orthorhombic metaboric acid (No. 29) / r²SCAN+rVV10 / B0 91 GPa
rhombohedral InGe6Se8 (No. 148) / r²SCAN+rVV10 / Bader partial charge averaged over In sites 1.22 e / Bader partial charge averaged over Ge sites 0.65 e / Bader partial charge averaged over Se sites -0.64 e
trigonal BaGaSb (No. 156) / r²SCAN+rVV10 / effective mass of holes in the a–b plane 0.24 m_0 / hole effective mass along c 0.62 m_0
P63/mmc MgMoN2(0001) on Pnma SrCaSi(100) / r²SCAN+rVV10 with HSE06 band edges / valence-band edge of the film above that of the substrate 0.623 eV / conduction-band edge of the film above that of the substrate 1.06 eV
AgZn on Ge(110) / r²SCAN with HSE06 band edges (remark: this method failed its lab check) / Ec − EF at the interface 0.67 eV / EF − Ev at the interface -0.01 eV
tetragonal Zr3Co2Ru (No. 123) / r²SCAN / worst-axis ρ0λ 18.5 ×10⁻¹⁶ Ω m² / degree of transport spin polarisation 15 %
monoclinic BaAuH2 (No. 14) / HSE / calculated min. direct gap 2.27 eV / calculated Eg^SOC 1.70 eV / calculated lowest direct bandgap including spin-orbit interaction 2.21 eV
Sr3TiO5 (I4/mcm) / r²SCAN / n-type DOS effective mass 2.3 m_0 / NC (300 K) 8.5e+19 per cm³ / spacing of the two lowest CBs 0.28 eV / hole effective mass 1.9 m_0 / valence-band density-of-states effective mass 11 m_0 / valence band effective density of states Nv at room temperature 9.7e+20 per cm³
Pmmn Cu3Sn(021) on P63mc CdSe(10-10) / r²SCAN+rVV10 with HSE06 band edges (remark: this method failed a lab check: a barrier's change between two metals on one substrate) / Ec − EF at the interface 0.119 eV / EF − Ev at the interface 1.34 eV
monoclinic tungsten trioxide (No. 14), uniaxial strain ∥ [010]: +1% / PET-MAD-S 1.6 (machine-learned potential) / lowest optical-branch frequency at the BZ center (negative for an imaginary mode) 23.61 cm^-1
orthorhombic Cu2CdSiSe2S2 (No. 42), for T = 300 K / r²SCAN / lattice thermal conductivity κL in the a direction 3.4 W/(m·K) / b-direction phonon thermal conductivity kph 3.8 W/(m·K) / κL,c 2.9 W/(m·K)
trigonal Sr2Zn2O2TeSe (No. 156) / HSE06 + SOC / thermoelectric power of the undoped crystal at 900 K with density-of-states scattering -586 μV K⁻¹
trigonal SnS2 (0001)/mullite-type Bi2Al4O9 (010) interface / r²SCAN+rVV10 / ideal work of separation (W_sep) 0.132 J/m² / shortest nearest-neighbor distance across the interface 3.35 angstrom / dipole potential step across the interface 0.0262 eV
Pm-3n V3Sb(110) on F-43m AlAs(110) / r²SCAN+rVV10 / shortest nearest-neighbor distance across the interface 2.48 angstrom / dipole potential step across the interface -0.621 eV
TaNb3V4Al4 (Pmm2) / PET-MAD-S 1.6 (machine-learned potential) (remark: without LO-TO splitting) / highest Γ-point phonon frequency 516 cm^-1
C2N4O4S3 (C2/c), at 1.5 GPa / r²SCAN+D3(BJ) / distance from S to its farthest first-shell neighbor 1.713 angstrom / volumetric change -8.401 %